First-principles data

Compound & Symmetry & Theory & E$_{f}$ [eV atom⁻¹] \\
\hline
C10H6Te2 & P-1 & r²SCAN+rVV10 & 0.2 \\
K4Cu4OCl10 & C2/c & r²SCAN+U & -1.4 \\
tetragonal GaCrTeO$_{6}$ & P4$_{2}$nm, #102 & r²SCAN+U & -1.8 \\
monoclinic BaBeGeO$_{4}$ & Cm, #8 & SevenNet-0+D3(BJ) (machine-learned potential) & -2.5 \\
triclinic Na$_{8}$Sn$_{4}$O$_{11}$ & P1, #1 & DFT-r2SCAN & -1.8 \\
cubic RbNa$_{2}$Ge$_{17}$ & Fd$\bar{3}$m, #227 & DFT-r2SCAN & -0.1 \\
tetragonal ordered SrIn$_{2.5}$Ga$_{1.5}$ & P$\bar{4}$m2, #115 & DFT-r2SCAN & -0.4 \\
monoclinic Ba$_{2}$SrIn$_{2}$Bi$_{4}$ & C2/m, #12 & r²SCAN+rVV10 & -0.8 \\
half-Heusler LuPtBi & F$\bar{4}$3m, #216 & revPBE+D3 & -0.9 \\
FeRuCo6Ni6 & Amm2 & SevenNet-0 (machine-learned potential) & 0.0 \\
La3NpO6Cl3 & P63/m & r²SCAN+U & -3.3 \\
trigonal HfSn$_{2}$S$_{6}$ & P$\bar{3}$1m, #162 & rVV10 & -0.8 \\